First-principles data

tungsten molybdenum selenide W2MoSe6 (P-6m2), rhenium-for-molybdenum substitution (Re_Mo), at the allowed chemical potentials that minimize its formation energy
functional: r²SCAN+rVV10 with HSE06 band edges
formation energy with the Fermi level at midgap: 0.72 eV

Ga4As3P (P-43m), P vacancy, in the growth that favours it most
functional: r²SCAN with HSE06 band edges
remark: further charges may be stable
formation energy with the Fermi level at midgap: 2.83 eV

AgSO3F (P21), F vacancy, site 2a at 0.24 0.76 0.62, in the growth that favours it most
functional: r²SCAN with HSE06 band edges
formation energy with the Fermi level at midgap: 0.72 eV

rubidium copper titanium sulfide Rb2Cu2TiS4 (P42/mcm), hydrogen interstitial (H_i), at the allowed chemical potentials that minimize its formation energy
functional: r²SCAN with HSE06 band edges
remark: further charges may be stable
formation energy with the Fermi level at midgap: 1.90 eV

barium palladium sulfide BaPdS2 (Cmcm), fluorine-for-sulfur substitution (F_S), at the allowed chemical potentials that minimize its formation energy
functional: r²SCAN+rVV10 with HSE06 band edges
formation energy with the Fermi level at midgap: 1.61 eV

RbTmP4O12 (P21/c), thulium on the rubidium site (Tm_Rb), at the allowed chemical potentials that minimize its formation energy
functional: r²SCAN with HSE06 band edges
remark: further charges may be stable
formation energy with the Fermi level at midgap: 3.09 eV

Ba2B4Se13 (P21/c), Sb on Se's site, site 4e at 0.04 0.15 0.84, in the growth that favours it most
functional: r²SCAN with HSE06 band edges
formation energy with the Fermi level at midgap: 1.52 eV

CuGeAsS (R3m), Eu on Cu's site, in the growth that favours it most
functional: r²SCAN with HSE06 band edges
remark: further charges may be stable
formation energy with the Fermi level at midgap: 2.43 eV

BaB2Se6 (Cmce), hydrogen interstitial (H_i), at the allowed chemical potentials that minimize its formation energy
functional: r²SCAN with HSE06 band edges
formation energy with the Fermi level at midgap: 0.90 eV

Ag2In2Te3S (C2), silver vacancy (V_Ag), at the allowed chemical potentials that minimize its formation energy
functional: r²SCAN+rVV10 with HSE06 band edges
formation energy with the Fermi level at midgap: 0.28 eV

clinocervantite (antimony(III,V) oxide), sulfur-for-oxygen substitution (S_O), Wyckoff site 8f, x = 0.19, y = 0.45, z = 0.68, optimal growth conditions for forming this defect
functional: r²SCAN with HSE06 band edges
formation energy with the Fermi level at midgap: 1.82 eV

CuGePS (R3m), C on P's site, in the growth that favours it most
functional: r²SCAN with HSE06 band edges
formation energy with the Fermi level at midgap: 1.95 eV